Simulation summary

Within HSE06+D3, alpha-WCl6 is found to have a cell volume V (hexagonal axes, 21 atoms) of 595.2 Å³.
Within PET-OMat-S (machine-learned potential), InGa3VSb5 (R3m) is found to have a cell volume V (hexagonal axes) of 938.9 Å³ and a number of formula units Z of 3.
BaScAgSe3 (Cmcm) was studied in SG4, where its cell volume V (Z = 4) equals 582.9 Å³ and its volume per atom equals 24.29 Å³.
ThIrAlH2 (P6_3/mmc, no. 194) was studied in r²SCAN, where its cell volume V equals 138.2 Å³ and its number of atoms in the cell equals 10.
Within Stillinger-Weber (force field), CdHg4S5 (Cm, no. 8) is found to have a cell volume V of 501.4 Å³ and a number of atoms in the cell of 20.
LaCoPb6 (P4/mmm, no. 123) was studied in BEEF-vdW, where its cell volume V equals 250.4 Å³ and its number of formula units Z equals 1.
Within PET-OMat-S (machine-learned potential), Cs2ZrF6 (P-3m1, no. 164) is found to have a cell volume V of 188.9 Å³ and a number of atoms in the cell of 9.
Within vdW-DF2, YCu2AlGa (I4mm, no. 107) is found to have a cell volume V (Z = 2) of 186.4 Å³.
Within r²SCAN, Ag5Ga7 (C2/m, no. 12) is found to have a cell volume V of 438.5 Å³ and a number of atoms in the cell of 24.
Within r²SCAN, InMo3F12 (R-3m) is found to have a cell volume V (hexagonal axes, Z = 3) of 1006 Å³.
Within vdW-DF2, Ir5Zn3 (Cmmm, no. 65) is found to have a cell volume V (Z = 2) of 248.9 Å³.
Within PET-OMat-S (machine-learned potential), Rb2Mg2SbBi (P4mm, no. 99) is found to have a cell volume V of 216.1 Å³ and a number of formula units Z of 1.
Within HSEsol, β-CdTeO3 (Pnma, no. 62) is found to have a cell volume V of 1164 Å³ and a number of atoms in the cell of 80.
PbSrZr2O6 (R3m, no. 160) was studied in SevenNet-0 (machine-learned potential), where its cell volume V (hexagonal axes) equals 452.5 Å³, its number of atoms in the cell equals 30 and its volume per atom equals 15.08 Å³.
rutile RhO2 was studied in vdW-DF-cx, where its cell volume V equals 61.97 Å³ and its number of atoms in the cell equals 6.
Within r²SCAN, Ba2Zn3As2O2 (I4/mmm, no. 139) is found to have a cell volume V (Z = 2) of 346.0 Å³.
Within r2SCAN+D3(BJ)-ATM, MgB2S4 (I4/m) is found to have a cell volume V of 239.2 Å³ and a number of atoms in the cell of 14.
MgRhPdZn (F-43m, no. 216) was studied in PET-OMAD-S (machine-learned potential), where its cell volume V (Z = 4) equals 224.6 Å³.
Within r2SCAN+rVV10, BaTe3 (P-421m) is found to have a cell volume V of 280.2 Å³ and a number of formula units Z of 2.
PbCl2-type CaCl2 was studied in PET-MAD-S 1.6 (machine-learned potential), where its cell volume V (Z = 4) equals 277.4 Å³.
ZrV2C2 (R-3m, no. 166) was studied in SevenNet-0 (machine-learned potential), where its cell volume V (hexagonal axes, Z = 3) equals 182.2 Å³.
ScTa2Ga4 (I4/mmm, no. 139) was studied in MACE-MPA-0 (machine-learned potential), where its cell volume V (14 atoms) equals 240.8 Å³.
CaMgIn2 (P4/mmm, no. 123) was studied in r²SCAN, where its cell volume V equals 100.6 Å³ and its number of atoms in the cell equals 4.
CeB6 (Pm-3m, no. 221) was studied in optB88-vdW, where its cell volume V (Z = 1) equals 70.07 Å³.
Within GGA-PBEsol, LiSr2AgAs2 (P-6m2, no. 187) is found to have a cell volume V (6 atoms) of 141.7 Å³.
Within GGA-PBE, SrAuP (P63/mmc) is found to have a cell volume V (6 atoms) of 141.4 Å³ and a volume per atom of 23.57 Å³.
K3SrGaSn3 (Cc, no. 9) was studied in r²SCAN, where its cell volume V equals 1148 Å³ and its number of formula units Z equals 4.
MnAu6Zn (C2/m, no. 12) was studied in r²SCAN, where its cell volume V (Z = 2) equals 269.1 Å³.
Within r²SCAN, Ti2As (I4/mmm, no. 139) is found to have a cell volume V of 190.8 Å³ and a number of atoms in the cell of 12.
Within PBEsol+D3, Na2AuH5 (I4mm, no. 107) is found to have a cell volume V of 185.4 Å³ and a number of formula units Z of 2.
ZrSi2Ge3 (P3m1, no. 156) was studied in PET-OMat-S (machine-learned potential), where its cell volume V equals 144.6 Å³ and its number of atoms in the cell equals 6.
Within optB88-vdW, Y4NS3 (I4/mmm) is found to have a cell volume V of 316.0 Å³ and a number of atoms in the cell of 16.